formula & space group & functional & 400–700 nm absorption cross section per volume of a sphere in water in the small-particle limit [μm²/μm³] & 700–1350 nm absorption cross section per volume of a sphere in water in the small-particle limit [μm²/μm³] \\
\hline
La3Ni2Ge7 & Cmmm & r2SCAN & 15 & 4.2 \\
BiPdSr & No. 62 & r2SCAN+rVV10 & 14 & 12 \\
PdLaP & No. 194 & r2SCAN & 12 & 1.8 \\
ZnPd$_{5}$As & No. 123 & r2SCAN & 16 & 4.0 \\
ZnAgCa$_{2}$N & No. 11 & r2SCAN & 31 & 6.8 \\
In$_{3}$Te & No. 44 & r2SCAN+rVV10 & 9.5 & 3.8 \\
Rh$_{3}$WTi$_{4}$ & No. 123 & r2SCAN & 12 & 4.2 \\
Al$_{3}$Au$_{4}$MgSr$_{2}$ & No. 115 & r2SCAN & 24 & 4.0 \\